Computed values

trigonal Mg₂SCl₂ (P3̄m1) by r2SCAN+rVV10 => computed smallest direct gap 5.01 eV
trigonal MoAl₂La₃O₉ (P3̄m1) by HSE06 => computed smallest direct gap 2.08 eV